First-principles data

Crystal; Symmetry; Functional; Result
orthorhombic PbCo3Ir3Mn3Si2; Imm2, no. 44; MACE-MPA-0 (machine-learned potential); "conventional cell volume 326.0 Å³; number of formula units Z 2"
hexagonal BiBr2I; P63/mmc, no. 194; PBEsol; "cell volume V 257.8 Å³; number of formula units Z 2"
monoclinic NiRu3Mo2; Cm, no. 8; SevenNet-0 (machine-learned potential); unit-cell volume (Z = 2) 168.5 Å³
NbVCl6; Fm-3m; PBEsol; cell volume V (32 atoms) 863.1 Å³
Ni4PdSn; P-1; PBEsol; "volume of the conventional unit cell 74.99 Å³; number of atoms in the cell 6; volume per atom 12.50 Å³"
eta-AuSn4; Ccce; PET-MAD-S 1.6 (machine-learned potential); unit-cell volume (20 atoms) 511.7 Å³
triclinic VZrHf14O32; P1, no. 1; r2SCAN; unit cell volume (Z = 1) 548.6 Å³
Heusler SnMnCo2; -; PBEsol; "conventional cell volume 205.4 Å³; number of atoms in the cell 16; volume per atom 12.84 Å³"
Cd2SeTe; R3m; Stillinger-Weber (force field); "unit cell volume (hexagonal axes) 368.7 Å³; number of formula units Z 3"
half-Heusler PbNiHf; -; r²SCAN+rVV10; "cell volume V 231.1 Å³; number of formula units Z 4"
orthorhombic Pd3S; Cmcm, no. 63; r2SCAN; "unit cell volume 252.5 Å³; number of atoms in the cell 16"
orthorhombic Be2HgO3; Cmmm, no. 65; r2SCAN; "unit cell volume 262.6 Å³; number of formula units Z 4"
monoclinic Sn2TeSe4S2; C2, no. 5; LDA; "cell volume 438.3 Å³; number of atoms in the cell 18"
NaPd2H; Fd-3m; mBEEF; "unit cell volume 497.7 Å³; number of atoms in the cell 32"
monoclinic TiMgI4; P2/m, no. 10; r²SCAN+U+rVV10; cell volume (Z = 1) 207.5 Å³
orthorhombic NbTaLi2O6; Amm2, no. 38; SevenNet-0+D3(BJ) (machine-learned potential); "conventional cell volume 284.0 Å³; number of atoms in the cell 20"